P6₃/mmc WS₂ (0001)/F-43m AlP (110) interface
functional: r²SCAN+rVV10 with HSE06 band edges
barrier height for holes going from WS₂ to AlP: 0.89 eV
barrier height for electrons going from AlP to WS₂: 0.13 eV

Zn₃HgSe₄ in #31
functional: r²SCAN+rVV10
volume: 23.9 Å3/atom

interstitial copper atom at the interface of SiO₂ grown on (001)-oriented Si₀.₇₅Ge₀.₂₅, 1.66×10¹⁴ per cm²
functional: DFT-HSE06
remark: a nearly equal site gives another shift; an idealized interface; this method failed its lab check
interfacial segregation energy relative to bulk Si₀.₇₅Ge₀.₂₅: 0.10 eV

Ag₂ScY in #123
functional: DFT-r2SCAN
ε_2 at 3 eV excluding the intraband (Drude) term: 7.3
ε_2 at 5 eV excluding the intraband (Drude) term: 6.5